First-principles data

B19 VPt by PBEsol+DMFT → electronic specific heat coefficient 6.282 mJ/(mol K²)
Hf2Cr3Si (P63/mmc) by r2SCAN meta-GGA → distance to the convex hull 171 meV/atom, crystal binding energy relative to isolated atoms 4.87 eV atom⁻¹, DOS at the Fermi level 0.81 per eV per atom, Sommerfeld constant without mass enhancement 11.46 mJ/(mol K²), mass per unit volume 9.98 g/cm³, ΔE$_f$ with SOC -0.228 eV atom⁻¹
Zr$_6$NiSn$_2$ (No. 189) by r2SCAN meta-GGA → distance to the convex hull 0.0 meV/atom, crystal binding energy relative to isolated atoms 5.52 eV atom⁻¹, DOS at the Fermi level 0.82 per eV per atom, Sommerfeld constant without mass enhancement 17.37 mJ/(mol K²), mass per unit volume 7.23 g/cm³, ΔE$_f$ with SOC -0.485 eV atom⁻¹
Zr$_3$GaP (No. 63) by r2SCAN meta-GGA → distance to the convex hull 81 meV/atom, crystal binding energy relative to isolated atoms 5.59 eV atom⁻¹, DOS at the Fermi level 0.51 per eV per atom, Sommerfeld constant without mass enhancement 6.05 mJ/(mol K²), mass per unit volume 6.16 g/cm³
amorphous Mo38Si31W18Ni13 by r2SCAN meta-GGA (remark: a learned potential made the glass) → vibrational contribution to the entropy at 300 K 3.46 k_B per atom, E$_{ZPE}$ 40.3 meV/atom
HfNiC (No. 189) by PBEsol+DMFT → electronic specific heat coefficient 0.825 mJ/(mol K²)
Na3Mg2P5O16 (P2/c) by r2SCAN meta-GGA → heat capacity C$_v$ at 50 K 62 J/(mol K), heat capacity C$_v$ at 100 K 177 J/(mol K), heat capacity C$_v$ at 200 K 333 J/(mol K), heat capacity C$_v$ at 298 K 426 J/(mol K), heat capacity C$_v$ at 600 K 559 J/(mol K), heat capacity C$_v$ at 1000 K 611 J/(mol K)
CaGaAl (C2/m) by r2SCAN meta-GGA → distance to the convex hull 12 meV/atom, crystal binding energy relative to isolated atoms 3.31 eV atom⁻¹, DOS at the Fermi level 0.27 per eV per atom, Sommerfeld constant without mass enhancement 1.92 mJ/(mol K²), mass per unit volume 3.50 g/cm³
rubidium hexaboride (RbB$_6$) (No. 221) by r2SCAN, harmonic → upper-to-lower edge frequency ratio of the lowest phonon band gap (r2SCAN, 1 if no gap) 1.44, r2SCAN ZPE 100.7 meV/atom, entropy of lattice vibrations at 298 K at the r2SCAN level 81.2 J/(mol K)
YMgGa$_6$ (No. 123) by r2SCAN meta-GGA → distance to the convex hull 91 meV/atom, crystal binding energy relative to isolated atoms 3.12 eV atom⁻¹, DOS at the Fermi level 0.43 per eV per atom, Sommerfeld constant without mass enhancement 8.16 mJ/(mol K²), mass per unit volume 6.00 g/cm³
BaTiAs2 (P63/mmc), on the lattice of BaHfAs2 by PBEsol+DMFT → electronic specific heat coefficient 2.452 mJ/(mol K²)
SrPtCu$_2$ (No. 59) by r2SCAN meta-GGA → distance to the convex hull 59 meV/atom, crystal binding energy relative to isolated atoms 4.21 eV atom⁻¹, DOS at the Fermi level 0.32 per eV per atom, Sommerfeld constant without mass enhancement 3.00 mJ/(mol K²), mass per unit volume 8.50 g/cm³, ΔE$_f$ with SOC -0.376 eV atom⁻¹
Cs$_4$NaCe$_3$Se$_8$ (No. 166) by r2SCAN+rVV10 → distance to the convex hull 17 meV/atom, crystal binding energy relative to isolated atoms 4.21 eV atom⁻¹, DOS at the Fermi level 0.93 per eV per atom, Sommerfeld constant without mass enhancement 34.9 mJ/(mol K²), mass per unit volume 4.96 g/cm³
BaGa$_2$TiO$_6$ (No. 160) by PET-MAD, harmonic, at constant volume, on a structure that the potential relaxed and DFT didn't → harmonic phonon heat capacity at 298 K calculated with a machine-learned potential 193 J/(mol K)
TiWAl$_{10}$ (No. 149), (0001) in-plane biaxial strain of +0.5% by PBEsol+DMFT → electronic specific heat coefficient 16.76 mJ/(mol K²)
Zn$_2$SnS$_4$ (No. 121) by r2SCAN meta-GGA → heat capacity C$_v$ at 50 K 44.8 J/(mol K), heat capacity C$_v$ at 100 K 92.4 J/(mol K), heat capacity C$_v$ at 200 K 141.4 J/(mol K), heat capacity C$_v$ at 298 K 157.5 J/(mol K), heat capacity C$_v$ at 600 K 170.1 J/(mol K), heat capacity C$_v$ at 1000 K 172.9 J/(mol K)
strontium hexahydroxozincate (Sr$_2$Zn(OH)$_6$) (No. 14) by r2SCAN meta-GGA → heat capacity C$_v$ at 50 K 45 J/(mol K), heat capacity C$_v$ at 100 K 110 J/(mol K), heat capacity C$_v$ at 200 K 189 J/(mol K), heat capacity C$_v$ at 298 K 232 J/(mol K), heat capacity C$_v$ at 600 K 292 J/(mol K), heat capacity C$_v$ at 1000 K 318 J/(mol K)
NdAlGe$_2$O$_7$ (No. 14) by r2SCAN meta-GGA → S$_{vib}$ at 50 K 10 J/(mol K), S$_{vib}$ at 100 K 44 J/(mol K), S$_{vib}$ at 200 K 122 J/(mol K), S$_{vib}$ at 298 K 192 J/(mol K), S$_{vib}$ at 600 K 349 J/(mol K), S$_{vib}$ at 1000 K 480 J/(mol K)
Ti$_5$CN$_4$ (No. 71) by r2SCAN meta-GGA → distance to the convex hull 7 meV/atom, crystal binding energy relative to isolated atoms 6.79 eV atom⁻¹, DOS at the Fermi level 0.37 per eV per atom, Sommerfeld constant without mass enhancement 8.7 mJ/(mol K²), mass per unit volume 5.32 g/cm³
PdIn (No. 166) by DFT (PBEsol) → mean linear thermal expansivity at 300 K 17.40 10⁻⁶/K, mean Gruneisen parameter ⟨γ⟩ (300 K) 3.007, C$_P$(T = 300 K) 51.46 J/(mol K), third-law entropy at 298.15 K 89.40 J/(mol K)
TiPd2Bi (P4/mmm) by r2SCAN meta-GGA → distance to the convex hull 77 meV/atom, crystal binding energy relative to isolated atoms 4.20 eV atom⁻¹, DOS at the Fermi level 0.55 per eV per atom, Sommerfeld constant without mass enhancement 5.20 mJ/(mol K²), mass per unit volume 10.63 g/cm³, ΔE$_f$ with SOC -0.375 eV atom⁻¹
Nb$_3$Zn (No. 223) by PBEsol+DMFT → electronic specific heat coefficient 14.592 mJ/(mol K²)
TaNi$_3$ (No. 59), uniaxial strain ∥ [100]: -2% by PBEsol+DMFT → electronic specific heat coefficient 6.580 mJ/(mol K²)
Y2Fe4Si3Ge (Amm2) by PBEsol+DMFT → electronic specific heat coefficient 26.86 mJ/(mol K²)